Computed values

| Formula | Space group | Theory | Remark | Result |
|---|---|---|---|---|
| ZnInO(PO4) | Pnma | r2SCAN+rVV10 | - | magnetic moment 0.00 μB/formula unit |
| VPtGa | P-62m | DFT-PBEsol | - | total spin moment per formula unit 0.47 μB |
| PtFe2CoNi | P4mm | DFT-PBEsol | another spin order may be lower | net moment 8.07 μB/formula unit |
| LiMnZrS4 | Imma | DFT-r2SCAN | another spin order may be lower | magnetic moment per formula unit 4.00 μB |
| TaMnNi6 | P4/mmm | rVV10 | - | total magnetic moment 4.33 μB per formula unit |
| Cr3FeSi4 | R3 | RPBE | another spin order may be lower | total spin moment 2.81 μB/formula unit |
| BaTb2NiO5 | Immm | DFT-r2SCAN | 4f moments left out | net moment per formula unit 0.00 μB |
| YScCo2Ge4 | P21/m | DFT-r2SCAN | - | total spin moment 0.00 μB per formula unit |
| LaTaO4 (lanthanum tantalate) | Cmcm | DFT-r2SCAN | - | net moment 0.00 μB/formula unit |
| Bi3NbO5 | Pmn21 | r2SCAN+rVV10 | - | total magnetic moment 0.00 μB/formula unit |
| Fe2CuPdN | P4/mmm | WC | another spin order may be lower | magnetic moment 5.46 μB/formula unit |
| LiAg2SbSeS3 | Pmn21 | DFT-r2SCAN | - | net moment per formula unit 0.00 μB |
| MoCu3Co2 | P-6m2 | HLE17 | another spin order may be lower | magnetic moment 3.31 μB/formula unit |
| BeClF | Cc | r2SCANh | - | total magnetic moment per formula unit 0.00 μB |
| MnPt8Ga7Sn8 | F-43m | DFT-r2SCAN | - | net moment 0.00 μB per formula unit |
| Mn2TiSe4 | Cmmm | DFT-r2SCAN | - | total magnetic moment 0.00 μB/formula unit |